1. MnFe<sub>2</sub>Pt<sub>2</sub>Ni<sub>5</sub> (P4mm): optB88-vdW (remark: another spin order may be lower) total magnetic moment 11.76 μB/formula unit